Computed values

At the r2SCAN level, Cs2BeF4 (space group Pnma) shows a vibrational entropy S_vib at T = 50 K of 41.3 J/(mol K), a vibrational entropy S_vib at T = 100 K of 97.3 J/(mol K), a vibrational entropy S_vib at T = 200 K of 175.7 J/(mol K), a vibrational entropy S_vib at T = 298 K of 230.3 J/(mol K), a vibrational entropy S_vib at T = 600 K of 339.5 J/(mol K) and a vibrational entropy S_vib at T = 1000 K of 425.6 J/(mol K).